At the DFT (r2SCAN) level, Ba3CuIn (C2/m) shows a magnetisation of 0.012 T and a spin polarisation at Fermi level of -49 %.

At the DFT (r2SCAN) level, La3MgAl2O9 (P-3m1) shows a magnetisation of 0.069 T and a spin polarisation at Fermi level of -92 %.

At the DFT (r2SCAN) level, ordered Ti3Ga0.5Al0.5 (P-6m2, No. 187) shows a magnetisation of 0.00 T and a spin polarisation at Fermi level of 6 %.

At the r²SCAN+U level, Mn2O3 (Pbca, No. 61) shows a magnetisation of 1.76 T.